First-principles data

1. tetragonal CeRu2Sb2 [No. 139]: DFT-LDA unit cell volume (Z = 2) 205.5 Å³, volume per atom 20.55 Å³
2. orthorhombic Sc3Ru2Au [No. 65]: DFT (PBEsol) unit cell volume 200.4 Å³, number of formula units Z 2
3. tetragonal MgBeTe2 [No. 122]: r²SCAN+U unit cell volume (16 atoms) 444.2 Å³, volume per atom 27.76 Å³
4. tetragonal RhSn2 [No. 140]: r2SCAN meta-GGA unit cell volume (Z = 4) 237.3 Å³, volume per atom 19.77 Å³